compound, symmetry, method, result
rhombohedral tetraaluminium tricarbide, -, PET-OMAD-S (machine-learned potential), "unit cell volume (hexagonal axes, 21 atoms) 241.2 Å³"
C14H16CuN2O6, P21/c, r2SCAN+rVV10, unit cell volume 700.4 Å³; number of atoms in the cell 78; volume per atom 8.980 Å³
monoclinic Pb4Cd2Se5S, No. 12, SevenNet-0 (machine-learned potential), unit cell volume 658.8 Å³; number of formula units Z 2
chalcopyrite-type CuPN2, -, PET-OMAD-S (machine-learned potential), unit cell volume 151.2 Å³; number of formula units Z 4
trigonal Sn7Ge3Si2, No. 156, DFT (PBEsol), unit cell volume 349.0 Å³; number of atoms in the cell 12
Sc2AgAl3, P-6m2, DFT (r2SCAN), unit cell volume (Z = 1) 110.8 Å³
orthorhombic Cs3AgCu2Te2S, No. 63, r2SCANh, unit cell volume 1465 Å³; number of formula units Z 4
orthorhombic ordered In0.5Al0.5S, No. 46, OFR2, unit cell volume 370.8 Å³; number of atoms in the cell 16
MgAg2GeS4, P-42m, DFT (r2SCAN), unit cell volume 178.5 Å³; number of atoms in the cell 8; volume per atom 22.31 Å³
tetragonal SnGeO2, No. 129, rev-vdW-DF2, unit cell volume 129.1 Å³; number of formula units Z 2; volume per atom 16.13 Å³
orthorhombic W2MoSi6, No. 21, PET-OMat-S (machine-learned potential), unit cell volume 244.5 Å³; number of atoms in the cell 18
Hf2Pb, Cmcm, MACE-MPA-0 (machine-learned potential), unit cell volume 271.7 Å³; number of formula units Z 4